Calculated properties

Within r2SCAN+rVV10, orthorhombic AsPSr2Zn (Cmc21) (T = 300 K) is found to have a median speed of the phonons responsible for heat conduction along the easiest heat-flow direction of 1.6 km s⁻¹ and a median heat-carrier lifetime in the most thermally conductive direction of 2.6 ps. Within DFT-r2SCAN, tetragonal CsNa2O4Ta (I-42m) is found to have a distance to the convex hull of 59 meV atom⁻¹, a crystal binding energy relative to isolated atoms of 5.20 eV/atom, a ρ of 4.90 g/cm^3 and a formation energy E_f calculated with spin–orbit coupling (SOC) of -2.432 eV/atom. tetragonal PdTa (P4/nmm) was studied in DFT (LDA), where its frequency of the lowest Γ-point optical mode (negative values denote imaginary frequencies) equals 133.3 1/cm. Within DFT-r2SCAN, orthorhombic CrIrPd2Re2 (Ima2) is found to have a net magnetic moment μ of 0.00 μB/atom. monoclinic O6ScSr2Ta (C2/m) was studied in DFT-r2SCAN, where its m_h* along b equals 1.7 mₑ, its c-axis hole effective mass equals 1.7 mₑ and its m_h* normal to the bc plane equals 7.4 mₑ. Within DFT-r2SCAN, orthorhombic Hf2La2O7 (Cmc21) is found to have a r2SCAN band gap without spin-orbit coupling of 4.52 eV. In the lab, Hf2La2O7 (amorphous) shows an optical gap of 5.45 eV (film, indirect, annealed at 900 C, transmittance Tauc plot). Within DFT-r2SCAN, monoclinic CeCuS2 (P21/c) is found to have a V_zz(Cu) of 2.09 ×10²¹ V/m², an asymmetry parameter η of the Cu EFG tensor of 0.07, a magnitude of e²qQ/h at the Cu site of 11.1 MHz and a highest NQR transition frequency for Cu of 5.57 MHz. Within r2SCAN with HSE06 band edges, F on O's site in Li4GeO4 (Cmcm) (site 8f at 0 0.2 0.51) is found to have a number of unpaired electrons in the +1 charge state of 0.00, a number of unpaired electrons in the 0 charge state of 1 and a number of unpaired electrons in the -1 charge state of 0.00. A F substitutional on O in monoclinic C2Cs2O4 (P21/c) (at (0.5, 0.15, 0.77), Wyckoff 4e, for the growth condition that minimizes the defect's E_f) was studied in r2SCAN with HSE06 band edges (remark: further charges may be stable), where its formation energy in the +1 charge state with the Fermi level at the valence band maximum equals -0.36 eV, its formation energy in the 0 charge state with the Fermi level at the valence band maximum equals 2.27 eV and its formation energy in the -1 charge state with the Fermi level at the valence band maximum equals 5.97 eV. monoclinic CsSb6V6 (C2/m) was studied in r2SCAN+rVV10, where its atomic volume equals 23.3 Å^3/atom. Within r2SCAN+rVV10, cubic Br6Cs2LaNa is found to have a net magnetic moment μ of 0.00 μB/atom. tetragonal CuGaIrZn (I-4m2) was studied in DFT-r2SCAN, where its G equals 59.8 GPa, its Young's modulus equals 162 GPa, its Poisson's ratio σ equals 0.35, its ρ equals 12.2 g/cm^3, its bulk modulus equals 185 GPa and its universal elastic anisotropy (A_U) equals 0.97. Within r2SCAN+rVV10, the cubic Au(111)/cubic Si(111) interface, coincidence cell 2 is found to have a shortest nearest-neighbor distance across the interface of 2.39 angstrom and an interface dipole barrier of 0.270 eV. orthorhombic FIO2 (P212121) was studied in DFT-r2SCAN (remark: signs depend on the cell's orientation), where its SHG coefficient d14 equals -6.99 pm/V. Y3SbO7 (P-1) (at 600 K) was studied in DFT-r2SCAN, where its median mean free path of heat-carrying phonons equals 24 nm, its median heat-carrier speed equals 3.7 km s⁻¹ and its median lifetime of heat-carrying phonons equals 5.4 ps. monoclinic Co3Ga2GeSn (C2/c) (spin-restricted) was studied in BEEF-vdW, where its near-Fermi-level density of states (DOS, window half-width ≈ 0.4 eV) equals 0.630 states/eV per atom. Within DFT-r2SCAN, tetragonal MoTa (P4/nmm) is found to have a Ta 5d partial density of states at the Fermi level per eV per Ta atom of 0.49 and a Mo 4d partial density of states at the Fermi level per eV per Mo atom of 0.59. Within r2SCAN+SOC, La12Co6In (Im-3) is found to have a Co orbital moment for magnetization along the c axis of 0.041 μ_B, a m_orb(La) for M ∥ a of -0.003 μ_B and a m_orb(Co) for M ∥ a of 0.041 μ_B. The (113) surface of Al2O (Fmmm) was studied in r2SCAN+rVV10, where its work function φ equals 4.58 eV. hexagonal CrGa2 (P6/mmm) was studied in RPA@PBEsol (remark: doubtful: it includes the strain energy of another functional's geometry), where its formation energy equals 0.14 eV/atom. Within DFT-PBEsol, rhombohedral BeHg2S5Zn2 (R3m) is found to have a θ_D from elastic constants of 259.7 K. monoclinic Ag2CdSe3SiTe (Cm) (+1.5% biaxial strain parallel to (100)) was studied in PET-OMAD-S (machine-learned potential), where its frequency of the lowest Γ-point optical mode (negative values denote imaginary frequencies) equals 32.99 1/cm. Within r2SCAN+rVV10, Ga2Se3 (I41md) is found to have a F_vib(50 K) of 29 meV atom⁻¹, a F_vib(100 K) of 23 meV atom⁻¹, a F_vib(200 K) of 1 meV atom⁻¹, a F_vib(298 K) of -33 meV atom⁻¹, a F_vib(600 K) of -178 meV atom⁻¹ and a F_vib(1000 K) of -430 meV atom⁻¹. Within MN15-L, CaB2Se4 (I4/m) is found to have a hole eff. mass (directional harmonic avg.) of 0.817 mₑ. cubic AlSb was studied in r2SCAN+rVV10, where its Al-projected mean phonon frequency equals 278 1/cm and its Sb-projected mean phonon frequency equals 121 1/cm. trigonal AmFeO6Te (P-31c) was studied in r2SCAN+U shifted to the HSE06 gap, where its refractive index in the long-wavelength limit equals 2.00, its ion-clamped dielectric constant equals 3.98, its refractive index at 589 nm equals 2.07, its long-wavelength Δn equals 0.024, its 589 nm birefringence equals 0.022 and its V_d equals 13. Within r2SCAN+rVV10, monoclinic K3La2PrS6 (C2/m) is found to have a m_h* along b of 1.1 mₑ, a hole effective mass at 23° from [101] of 1.2 mₑ and a hole effective mass at 18° from [10−1] of 3.7 mₑ. monoclinic Fe3NaO12P3 (C2/c) was studied in r2SCAN+U, where its energy separation to the next valence band of the same spin equals 0.00 eV. hexagonal Ce5NiPb3 (P63/mcm) was studied in DFT-r2SCAN, where its volume magnetization μ_0M equals 0.26 T and its spin polarization at the Fermi level equals 88 %. triclinic C11H9NO4 (P-1) was studied in r2SCAN+rVV10, where its number of 2p electrons per nitrogen atom in filled states equals 3.6 and its occupied N 2p band center relative to the valence band maximum equals -6.53 eV. Mg3In4Al (I4/mmm) was studied in DFT-r2SCAN, where its real part of the dielectric constant at a wavelength of 633 nm equals -39 and its imaginary part of the dielectric constant at a wavelength of 633 nm equals 22. orthorhombic Bi2O5Si (Cmc21) was studied in DFT-r2SCAN, where its α_e equals 2.45, its conduction-band polaron binding energy equals 122 meV, its polaron-renormalized electron effective mass equals 0.83 mₑ, its hole Fröhlich parameter α_h equals 4.48, its h⁺ polaron binding energy equals 232 meV and its average energy of the polar longitudinal-optic modes equals 48 meV.